Calculated properties

Ca2SiS4 (Fddd) | r²SCAN | shear modulus 21.6 GPa | Young's modulus 56.7 GPa | Poisson coefficient 0.31 | mass per unit volume 2.32 g/cm^3 | bulk modulus −V(∂P/∂V) 50.5 GPa | universal anisotropy index (5G_V/G<sub>R</sub> + K<sub>V</sub>/K<sub>R</sub> − 6) 0.47
Sc3GaTi2O10 (P21) | r2SCAN+U | theoretical E<sub>g</sub> 3.50 eV
AgAl<sub>2</sub>CuSe<sub>4</sub> (I-42m), N<sub>Se</sub> defect | r2SCAN with HSE06 band edges (remark: further charges may be stable) | charge-state transition level (-/0) referenced to the VBM 0.49 eV | charge-state transition level (-/0) under the CBM 1.25 eV
KAg2IrF8 (P2/m) | r²SCAN | μ<sub>0M</sub> 0.13 T | spin polarization of the density of states at the Fermi level -100 %
Cs2SbBr6Cl (Fm-3m) | r2SCAN+rVV10 shifted to the HSE06 gap | optical absorption coefficient for vertical transitions at a wavelength of 589 nm 46 per μm | theoretical maximum power conversion efficiency of a 0.5 μm thick solar cell from direct absorption 11.9 %
BaUPO2 (Cmcm) | r²SCAN | formation energy -2.73 eV atom⁻¹
Ni<sub>3</sub>S<sub>2</sub> (nickel subsulfide) (R32), (10-11) face, NiS-terminated, with Ni beneath | r²SCAN | S surface-atom displacement along the outward normal, referenced to the slab center 0.05 Å | Ni surface-atom displacement along the outward normal, referenced to the slab center -0.13 Å
InNY<sub>3</sub> (Pm-3m) | r²SCAN | mass per unit volume 5.90 g/cm^3 | energy above the lowest-energy combination of other phases -97 meV atom⁻¹ | E<sub>coh</sub> 5.09 eV atom⁻¹ | N(E<sub>F</sub>) 0.40 per eV per atom
LaPdSnGe (Cmcm) | r²SCAN | mass per unit volume 7.72 g/cm^3
BaCo<sub>6</sub>Cu<sub>2</sub>O<sub>24</sub>Sr<sub>7</sub> (Amm2) | r2SCAN+U | EFG tensor eigenvalue V<sub>zz</sub> for Ba -1.00 ×10²¹ V/m² | EFG asymmetry (Ba) 0.63 | Ba quadrupolar coupling constant C<sub>Q</sub> (absolute value) 5.68 MHz | highest nuclear quadrupole resonance frequency of barium 3.02 MHz | EFG tensor eigenvalue V<sub>zz</sub> for Cu 2.52 ×10²¹ V/m² | EFG asymmetry (Cu) 0.05
As<sub>8</sub>AuPt<sub>3</sub> (R-3) | r²SCAN | mean Pt Bader volume 19.6 Å3 | mean Au Bader volume 20.1 Å3 | mean As Bader volume 18.1 Å3
T′-lanthanum cuprate (I4/mmm), +2% biaxial strain parallel to (001), zero out-of-plane strain | PET-OMAD-S (machine-learned potential) | elastic strain energy 11.73 meV atom⁻¹ | average in-plane stress (tensile positive) 6.191 GPa
ScZn<sub>8</sub> (I4/mmm) | r²SCAN | formation energy -0.13 eV atom⁻¹
Ca<sub>2</sub>HfO<sub>6</sub>Sn (P2<sub>1</sub>/c), for T = 600 K | r²SCAN | median mean free path of heat-carrying phonons 19 nm | v<sub>median</sub> of heat-carrying phonons 3.3 km s⁻¹ | τ<sub>median</sub> of heat-conducting phonons 4.5 ps
Co<sub>3</sub>Ga<sub>4</sub> (P4/mmm), (101) face | r²SCAN | E<sub>vac</sub> − E<sub>F</sub> 4.28 eV
dolomite-type barium titanium borate | r²SCAN | conduction-band effective mass parallel to the ab plane 1.8 mₑ
AlCaRhSi<sub>2</sub> (I-4m2) | r²SCAN | Ca 3d PDOS at E<sub>F</sub> (states/eV/Ca atom) 0.22 | Rh 4d PDOS at E<sub>F</sub> (states/eV/Rh atom) 0.40 | Al 3p PDOS at E<sub>F</sub> (states/eV/Al atom) 0.091 | Si 3p PDOS at E<sub>F</sub> (states/eV/Si atom) 0.20
mullite-type Bi<sub>2</sub>Fe<sub>2</sub>Ga<sub>2</sub>O<sub>9</sub>, (001) face, terminated by half a plane of Bi<sub>2</sub>O<sub>2</sub>, with 2 O beneath | r2SCAN+U | energy of the lowest unoccupied surface state below the CBM 0.19 eV | direction-averaged surface stress (tensile positive) 0.3 N/m
PdSr<sub>2</sub>Zn<sub>3</sub> (Fmmm) | r²SCAN | maximum ρλ over the transport axes 26.1 ×10⁻¹⁶ Ω m²
AuPSi (R3m) | r²SCAN | EFG tensor eigenvalue V<sub>zz</sub> for Si -4.63 ×10²¹ V/m² | EFG asymmetry (Si) 0.00 | EFG tensor eigenvalue V<sub>zz</sub> for P -2.52 ×10²¹ V/m² | EFG asymmetry (P) 0.00
AlFO<sub>3</sub>Sr<sub>2</sub> (P4/nmm) | r²SCAN | bulk elastic modulus 118 GPa
La<sub>2</sub>Pd<sub>2</sub>Zn<sub>15</sub> (R-3m) | r²SCAN | Im ε<sub>inter</sub> at ħω = 3 eV 9.9 | Im ε<sub>inter</sub> at ħω = 5 eV 6.3
Pb<sub>4</sub>SSr<sub>2</sub>Te<sub>5</sub> (C2/m) | MACE-MPA-0 (machine-learned potential) | V/N 34.8 Å³ per atom
HgZnSe2 (Cm), Pm order with 50% unlike pairs | HSE06 | mass per unit volume 6.707 g/cm^3 | mean nearest-neighbour (NN) spacing 2.522 Å
IrO<sub>6</sub>Sc<sub>2</sub>Sr (P2<sub>1</sub>/c) | r²SCAN | largest atom-resolved magnetic moment 0.35 μB | μ<sub>0M</sub> 0.00 T | lowest energy among non-FM spin configurations, referenced to FM -32 meV per magnetic atom
FrAl2F7 (P2/m) | HSE06 | theoretical lowest direct bandgap 8.93 eV | theoretical band gap in the presence of spin-orbit coupling 8.52 eV | theoretical SOC-corrected minimum direct gap 8.52 eV
RhPdAg4 (Pmmm) | SevenNet-0 (machine-learned potential) | lowest zone-center optical phonon frequency (negative if imaginary) 35.15 cm^-1
Pd4BH2 (Cmmm) | r²SCAN | magnetic moment 0.00 μ_B/atom
Ba<sub>3</sub>OSb<sub>4</sub> (P2<sub>1</sub>/c), (011) face, Sb-terminated, with Sb beneath, from the bulk band edges | r2SCAN+rVV10 | surface electron affinity χ 3.94 eV
BiSI (bismuth sulfoiodide) (P3m1) | HSE06+D3 | lowest zone-center optical phonon frequency (negative if imaginary) 61.63 cm^-1
h-BN (P63/mmc) | HSE06 | theoretical E<sub>g</sub> 5.52 eV [measured: band gap 6.4 eV (hexagonal, approximate)]
Mn<sub>3</sub>Si<sub>12</sub>V<sub>17</sub> (Amm2) | r²SCAN | V 3d PDOS at E<sub>F</sub> (states/eV/V atom) 0.83 | Mn 3d PDOS at E<sub>F</sub> (states/eV/Mn atom) 0.45 | Si 3p PDOS at E<sub>F</sub> (states/eV/Si atom) 0.073